| Crystal | Space group | Case | Theory | Mean phonon thermal conductivity κph at 300 K and 20 nm grain size from the Boltzmann transport equation with a machine-learned interatomic potential [W m⁻¹ K⁻¹] |
|---|---|---|---|---|
| Te1 Zn1 | F-43m | temperature: 300, grain: 20 | Boltzmann equation in PET-MAD, on a structure that the potential relaxed and DFT didn't | 3.26 |